First-principles data

## orthorhombic Ag5AuGa2 in Immm
r2SCAN results
electric field gradient V_zz at Ga: 4.73 ×10²¹ V/m²
quadrupole asymmetry parameter for gallium: 0.35
Ga NQCC (absolute value): 19.5 MHz
highest Ga NQR frequency: 9.97 MHz

## amorphous Si94Al6 oxynitride with 13% N
r²SCAN+rVV10 results
remark: a learned potential made the glass
κ_min (Cahill-Pohl, 300 K): 1.2 W m⁻¹ K⁻¹
Cahill–Pohl κ_min in the high-temperature limit: 1.4 W m⁻¹ K⁻¹
longitudinal elastic wave speed: 6.55 km/s
shear-wave velocity V_S: 3.89 km/s

## orthorhombic CaZn2O3 in Amm2
r2SCAN results
cell volume per atom: 13 A^3/atom

## orthorhombic Ga5P3Te2S in Pmm2
r2SCAN results
powder SHG coefficient: 54.0 pm/V
largest second-harmonic generation d coefficient for all-parallel polarisations: 80.4 pm/V
Miller's ratio: 0.100 pm/V

## monoclinic U2CmO6 in Cc
r²SCAN+U results
total magnetization: 10 μB per formula unit
μ_0M: 0.95 T

## tetragonal Sr2Ca2As2O in I4/mmm
r²SCAN+rVV10 results
pressure shift rate of the highest-frequency vibrational mode: 13.7 cm-1/GPa
mode gamma of the highest-energy phonon: 2.07
lowest mode Grüneisen constant from 50 cm-1 upwards: 0.18
K: 59 GPa

## FrPdF5 in Imma
r²SCAN+SOC results
valence-band spin splitting: 0.00 meV
k-linear spin-splitting coefficient of the valence band: 0.00 eV Å
CB spin splitting: 0.00 meV
CB spin-splitting coefficient α: 0.00 eV Å

## SrB2C2 in P4/mbm
r2SCAN results
bulk modulus B: 134 GPa

## tetragonal TiV5Ir2 in P-4m2
r2SCAN results
spectral width of the hyperbolic regime: 0.00 eV
average interband dielectric loss factor ε″ over the 800–2500 nm band: 62

## orthorhombic HfIr2Al3 in Pmc2_1
r2SCAN results
bulk modulus B: 180 GPa

## Hg0.375Zn0.25Mg0.375S0.375Se0.125Te0.5/Cd0.875Mg0.125S0.4375Se0.375Te0.1875 heterojunction, coherently strained to (001)-oriented GaSb
HSE06+SOC results
barrier height for electrons going from Hg0.375Zn0.25Mg0.375S0.375Se0.125Te0.5 to Cd0.875Mg0.125S0.4375Se0.375Te0.1875: -0.095 eV
barrier height for holes going from Hg0.375Zn0.25Mg0.375S0.375Se0.125Te0.5 to Cd0.875Mg0.125S0.4375Se0.375Te0.1875: 0.239 eV
calculated bandgap of Hg0.375Zn0.25Mg0.375S0.375Se0.125Te0.5: 1.410 eV
calculated bandgap of Cd0.875Mg0.125S0.4375Se0.375Te0.1875: 1.554 eV

## monoclinic Ag2HgSnSeS3 in Cm
r²SCAN+rVV10 results
VB1–VB2 splitting: 0.03 eV

## triclinic C20H24Br2N8O6S2 in P-1
r²SCAN+rVV10 results
electric field gradient V_zz at S: -1.15 ×10²¹ V/m²
quadrupole asymmetry parameter for sulfur: 0.50
S NQCC (absolute value): 1.93 MHz
highest S NQR frequency: 1.00 MHz
electric field gradient V_zz at Br: 74.8 ×10²¹ V/m²
quadrupole asymmetry parameter for bromine: 0.09

## trigonal Fr3HF2 in P-3m1
r²SCAN+SOC results
calculated E_gap: 3.0 eV

## ScAl3N4 in Amm2, -2.4% uniaxial strain along [010], other dimensions held
HSE06+BSE results
binding energy of the first direct exciton: 0.391 eV
refractive index at 589 nm including excitonic effects: 2.387

## hexagonal KPd3Hg2(11-20) surface in P6/mmm
r2SCAN results
work function Φ: 3.6 eV

## orthorhombic ZrGeTe3Se in Cmc2_1, electron transport
r²SCAN+SOC results
remark: The undoped crystal's own electrons and holes change the coefficient by 10 μV/K or more up to 10¹⁸ per cm³ at 600 K and up to 10¹⁹ at 900 K, and the second set's often at heavier doping and lower temperature too. Those values hang on the gap, and on giving electrons and holes the same relaxation time. r2SCAN usually makes a gap too narrow. HSE06 gives these bands a gap of 0.84 eV
maximum power factor divided by relaxation time at 300 K: 7.7 ×10¹⁰ W/(m K² s)
maximum power factor divided by relaxation time at 600 K: 17 ×10¹⁰ W/(m K² s)
maximum power factor divided by relaxation time at 900 K: 23 ×10¹⁰ W/(m K² s)

## orthorhombic Pt6Zn5Ge in Immm
r2SCAN results
intraband plasma frequency: 6.64 eV
root-mean-square Fermi velocity: 9.56 ×10⁵ m/s
ρ_0λ product: 11.2 ×10⁻¹⁶ Ω m²
minimum unscreened plasma frequency: 5.30 eV
ħω_p (max): 7.59 eV
ρλ product along the best axis: 8.23 ×10⁻¹⁶ Ω m²

## zinc silicate-II(110) surface
r2SCAN results
surface IP: 7.9 eV

## argutite (germanium oxide), F_O–V_O pair
r2SCAN results
lowest obtained energy ΔE_min at 3.76 Å defect spacing and charge +3, measured from the closest-pair configuration: 0.54 eV
lowest obtained energy ΔE_min at 3.82 Å defect spacing and charge +3, measured from the closest-pair configuration: 0.81 eV
lowest obtained energy ΔE_min at 4.3 Å defect spacing and charge +3, measured from the closest-pair configuration: -0.04 eV
lowest obtained energy ΔE_min at 4.41 Å defect spacing and charge +3, measured from the closest-pair configuration: -0.07 eV

## triclinic C22H32NiO4P2S4 in P-1
r²SCAN+rVV10 results
hull distance: 132 meV per atom
cohesive energy E_c: 4.56 eV atom⁻¹
ρ_calc: 1.57 g cm⁻³

## orthorhombic Al4As2O9 in Pbam, at 300 kelvin
r2SCAN results
lattice component of thermal conductivity (κ_l): 17 W m⁻¹ K⁻¹
phonon thermal conductivity of the isotopically pure crystal: 17 W m⁻¹ K⁻¹
phonon thermal conductivity for a grain size of 100 nm: 8.6 W m⁻¹ K⁻¹
phonon thermal diffusivity: 6.9 mm²/s
isochoric heat capacity per unit volume: 2.49 MJ/(m³ K)
heat-capacity-weighted anharmonic phonon linewidth as a percentage of frequency: 0.80

## orthorhombic barium monofluoride in Fddd
r2SCAN results
per-axis rms displacement of Ba atoms from equilibrium at 0 K: 0.044 Å
per-axis rms displacement of F atoms from equilibrium at 0 K: 0.073 Å

## orthorhombic BeZn3TeS3 in Amm2
HSE06 results
photon energy at which the absorption coefficient reaches 10 μm⁻¹: 4.307 eV
reflectivity at 589 nm: 17.39 %
index of refraction n for 589 nm light: 2.431
optical extinction coefficient at a wavelength of 589 nm: 0.000
index of refraction n for 193 nm light: 3.097
optical extinction coefficient at a wavelength of 193 nm: 1.605